| crystal | space group | functional | result |
|---|---|---|---|
| PdAu4Zn3 | I4/mmm | r²SCAN | N_4d(E_F) of Pd in states/(eV·Pd atom) 0.17; N_5d(E_F) of Au in states/(eV·Au atom) 0.080; N_3d(E_F) of Zn in states/(eV·Zn atom) 0.005 |
| Ni6Zn5Ge | Immm | r²SCAN | N_3d(E_F) of Ni in states/(eV·Ni atom) 0.46; N_3d(E_F) of Zn in states/(eV·Zn atom) 0.009; N_4s(E_F) of Ge in states/(eV·Ge atom) 0.038; N_4p(E_F) of Ge in states/(eV·Ge atom) 0.42 |
| Sc5PTe5 | C2/m | r2SCAN+rVV10 | N_3d(E_F) of Sc in states/(eV·Sc atom) 0.86; N_3p(E_F) of P in states/(eV·P atom) 0.040; N_5s(E_F) of Te in states/(eV·Te atom) 0.002; N_5p(E_F) of Te in states/(eV·Te atom) 0.068 |
| BaScPt2Al | I-4m2 | r²SCAN | N_5d(E_F) of Ba in states/(eV·Ba atom) 0.66; N_3d(E_F) of Sc in states/(eV·Sc atom) 0.82; N_5d(E_F) of Pt in states/(eV·Pt atom) 0.21; N_3p(E_F) of Al in states/(eV·Al atom) 0.75 |
| Zr2Pd9Cu | P4/mmm | r²SCAN | N_4d(E_F) of Zr in states/(eV·Zr atom) 0.26; N_4d(E_F) of Pd in states/(eV·Pd atom) 0.45; N_3d(E_F) of Cu in states/(eV·Cu atom) 0.25 |
| Ce3Al4Si6 | P-3m1 | r²SCAN | N_5d(E_F) of Ce in states/(eV·Ce atom) 0.50; N_4f(E_F) of Ce in states/(eV·Ce atom) 0.65; N_3p(E_F) of Al in states/(eV·Al atom) 0.12; N_3p(E_F) of Si in states/(eV·Si atom) 0.14 |
| Ag4Zn7Ga | P-3m1 | r²SCAN | N_4d(E_F) of Ag in states/(eV·Ag atom) 0.035; N_3d(E_F) of Zn in states/(eV·Zn atom) 0.006; N_4s(E_F) of Ga in states/(eV·Ga atom) 0.10; N_4p(E_F) of Ga in states/(eV·Ga atom) 0.30 |
| Co5Ru | Cm | r²SCAN | N_3d(E_F) of Co in states/(eV·Co atom) 0.58; N_4d(E_F) of Ru in states/(eV·Ru atom) 0.59 |
| Y3Mg4Cu2 | C2/m | r²SCAN | N_4d(E_F) of Y in states/(eV·Y atom) 1.04; N_3d(E_F) of Cu in states/(eV·Cu atom) 0.061 |
| Y3RhPd2In2Sn | Amm2 | r²SCAN | N_5p(E_F) of Sn in states/(eV·Sn atom) 0.48 |
| Sc2Pt9Sb | P4/mmm | r²SCAN | N_3d(E_F) of Sc in states/(eV·Sc atom) 0.15; N_5d(E_F) of Pt in states/(eV·Pt atom) 0.55; N_5s(E_F) of Sb in states/(eV·Sb atom) 0.004; N_5p(E_F) of Sb in states/(eV·Sb atom) 0.17 |
| La2MgNi2Al3 | Cm | r²SCAN | N_5d(E_F) of La in states/(eV·La atom) 1.25; N_4f(E_F) of La in states/(eV·La atom) 0.088; N_3d(E_F) of Ni in states/(eV·Ni atom) 0.41; N_3p(E_F) of Al in states/(eV·Al atom) 0.56 |
| V2W7 | P-3m1 | r²SCAN | N_3d(E_F) of V in states/(eV·V atom) 0.49; N_5d(E_F) of W in states/(eV·W atom) 0.25 |
| Pd9AgBi2 | P4/mmm | r²SCAN | N_4d(E_F) of Pd in states/(eV·Pd atom) 0.55; N_4d(E_F) of Ag in states/(eV·Ag atom) 0.082; N_6s(E_F) of Bi in states/(eV·Bi atom) 0.044; N_6p(E_F) of Bi in states/(eV·Bi atom) 0.24 |
| Hf3Cu4Ga4 | Immm | r²SCAN | N_5d(E_F) of Hf in states/(eV·Hf atom) 0.56; N_3d(E_F) of Cu in states/(eV·Cu atom) 0.11; N_4s(E_F) of Ga in states/(eV·Ga atom) 0.014; N_4p(E_F) of Ga in states/(eV·Ga atom) 0.21 |
| MgCu2Ga4 | C2/m | r²SCAN | N_3d(E_F) of Cu in states/(eV·Cu atom) 0.096; N_4s(E_F) of Ga in states/(eV·Ga atom) 0.083; N_4p(E_F) of Ga in states/(eV·Ga atom) 0.28 |
| Sr2Pt3ZnSi4 | P-4m2 | r²SCAN | N_4d(E_F) of Sr in states/(eV·Sr atom) 0.37; N_5d(E_F) of Pt in states/(eV·Pt atom) 0.24; N_3d(E_F) of Zn in states/(eV·Zn atom) 0.017; N_3p(E_F) of Si in states/(eV·Si atom) 0.41 |
| Sc4RuAg | P4/mmm | r²SCAN | N_3d(E_F) of Sc in states/(eV·Sc atom) 0.81; N_4d(E_F) of Ru in states/(eV·Ru atom) 0.19; N_4d(E_F) of Ag in states/(eV·Ag atom) 0.072 |
| NaAmBO3 | C2/m | r²SCAN | N_6d(E_F) of Am in states/(eV·Am atom) 0.009; N_5f(E_F) of Am in states/(eV·Am atom) 0.34; N_2p(E_F) of B in states/(eV·B atom) 0.001; N_2p(E_F) of O in states/(eV·O atom) 0.008 |
| Zr4PtZn3 | Pmm2 | r²SCAN | N_4d(E_F) of Zr in states/(eV·Zr atom) 1.11; N_5d(E_F) of Pt in states/(eV·Pt atom) 0.22; N_3d(E_F) of Zn in states/(eV·Zn atom) 0.022 |
| Cu11As3 | Amm2 | r²SCAN | N_3d(E_F) of Cu in states/(eV·Cu atom) 0.070; N_4s(E_F) of As in states/(eV·As atom) 0.035; N_4p(E_F) of As in states/(eV·As atom) 0.29 |
| Sr2Ag5In5 | Pmmm | r²SCAN | N_4d(E_F) of Sr in states/(eV·Sr atom) 0.54; N_4d(E_F) of Ag in states/(eV·Ag atom) 0.053; N_5s(E_F) of In in states/(eV·In atom) 0.065; N_5p(E_F) of In in states/(eV·In atom) 0.46 |
| CaPdIn2 | Cmcm | r²SCAN | N_3d(E_F) of Ca in states/(eV·Ca atom) 0.28; N_4d(E_F) of Pd in states/(eV·Pd atom) 0.15; N_5s(E_F) of In in states/(eV·In atom) 0.059; N_5p(E_F) of In in states/(eV·In atom) 0.44 |
| WPd5Pt6 | Immm | r²SCAN | N_5d(E_F) of W in states/(eV·W atom) 0.70; N_4d(E_F) of Pd in states/(eV·Pd atom) 1.01; N_5d(E_F) of Pt in states/(eV·Pt atom) 0.98 |